{"compound": "Y4Pd3Sn", "space_group": "Pmm2, #25", "method": "DFT (r2SCAN)", "formation energy relative to the convex hull [meV/atom]": 47, "cohesive energy of the solid [eV per atom]": 4.88, "density of states at the Fermi level [per eV per atom]": 0.75, "bare electronic specific heat coefficient γ [mJ/(mol K²)]": 14.24, "ρ_calc [g/cc]": 6.94, "formation energy with SOC [eV per atom]": -0.872}
{"compound": "MnFeCo6", "space_group": "Cmmm, #65", "method": "PBEsol+DMFT", "Sommerfeld coefficient [mJ/(mol K²)]": 81.52}
{"compound": "NaPd3H2", "space_group": "Cmmm, #65", "method": "PBEsol, harmonic", "ratio of upper to lower edge frequency of the lowest phonon band gap (PBEsol, 1 if no gap)": 1.23, "E_ZPE from PBEsol phonons [meV/atom]": 55.7, "vibrational contribution to the entropy at T = 298 K from DFT-PBEsol [J/(mol K)]": 160.2}
{"compound": "HfFe6Si6", "space_group": "P6/mmm", "method": "DFT (r2SCAN)", "formation energy relative to the convex hull [meV/atom]": 7, "cohesive energy of the solid [eV per atom]": 5.17, "density of states at the Fermi level [per eV per atom]": 0.35, "bare electronic specific heat coefficient γ [mJ/(mol K²)]": 10.7, "ρ_calc [g/cc]": 6.97, "formation energy with SOC [eV per atom]": -0.368}
{"compound": "Nb2V5Mo5", "space_group": "C2/m, #12", "method": "DFT (r2SCAN)", "formation energy relative to the convex hull [meV/atom]": 41, "cohesive energy of the solid [eV per atom]": 5.45, "density of states at the Fermi level [per eV per atom]": 0.79, "bare electronic specific heat coefficient γ [mJ/(mol K²)]": 22.2, "ρ_calc [g/cc]": 8.49}
{"compound": "PtAl with 2/12 substitution of Pt atoms by Pd and 6/12 substitution of Al atoms by Ga", "method": "DFT (r2SCAN)", "volume change on formation from the elements [%]": -10.6, "ΔH_f [eV/atom]": -0.890, "E_hull (compound itself excluded from the hull) [eV/atom]": 0.00053}
{"compound": "RhB", "space_group": "P6_3/mmc, #194", "method": "first-order quasi-harmonic phonons in HSE06 (with r2SCAN's k-mesh correction)", "average linear thermal expansion coefficient at 300 K (HSE06) [10⁻⁶/K]": 7.6, "linear expansion coefficient α averaged over 300–1000 K with the HSE06 hybrid functional [10⁻⁶/K]": 8.9, "HSE06-calculated mean Grüneisen constant at 300 K": 2.06, "HSE06 thermal pressure coefficient at 300 K [MPa/K]": 6.78, "B_Reuss at 300 K from HSE06 [GPa]": 291.8, "HSE06 isobaric heat capacity at 300 K [J/(mol K)]": 40.4}
{"compound": "SrNi2(AsO4)2", "space_group": "R-3", "method": "r2SCAN+U", "50 K vibrational entropy [J/(mol K)]": 22, "100 K vibrational entropy [J/(mol K)]": 73, "200 K vibrational entropy [J/(mol K)]": 177, "298 K vibrational entropy [J/(mol K)]": 264, "600 K vibrational entropy [J/(mol K)]": 455, "1000 K vibrational entropy [J/(mol K)]": 611}
{"compound": "Ta5N6", "space_group": "P63/mcm", "method": "r2SCAN, harmonic", "upper-to-lower edge frequency ratio of the lowest phonon band gap (r2SCAN, 1 if no gap)": 1.86, "phonon zero-point energy computed with the r2SCAN functional [meV/atom]": 70.1, "S_vib(298 K, r2SCAN) [J/(mol K)]": 214}
{"compound": "Na4TiO4", "space_group": "P-1, #2", "method": "DFT (r2SCAN)", "C_v(50 K) [J/(mol K)]": 27.0, "C_v(100 K) [J/(mol K)]": 87.3, "C_v(200 K) [J/(mol K)]": 154.8, "C_v(298 K) [J/(mol K)]": 183.6, "C_v(600 K) [J/(mol K)]": 211.5, "C_v(1000 K) [J/(mol K)]": 219.6}
{"compound": "Sr5Zn2Sn", "space_group": "I4/mcm, #140", "method": "DFT (r2SCAN)", "formation energy relative to the convex hull [meV/atom]": 19, "cohesive energy of the solid [eV per atom]": 2.26, "density of states at the Fermi level [per eV per atom]": 0.74, "bare electronic specific heat coefficient γ [mJ/(mol K²)]": 14.00, "ρ_calc [g/cc]": 3.95, "formation energy with SOC [eV per atom]": -0.364}
{"compound": "La3Ag2Ga7", "space_group": "R-3m, #166", "method": "DFT (r2SCAN)", "formation energy relative to the convex hull [meV/atom]": 108, "cohesive energy of the solid [eV per atom]": 3.66, "density of states at the Fermi level [per eV per atom]": 0.35, "bare electronic specific heat coefficient γ [mJ/(mol K²)]": 10.0, "ρ_calc [g/cc]": 7.50}